First-principles data

- Ca2Cu4InSn3 (P-4m2): r2SCAN meta-GGA unit cell volume 208.3 Å³, number of formula units Z 1
- Ag2O3 (Fdd2): DFT (PBE) unit cell volume 530.0 Å³, number of formula units Z 8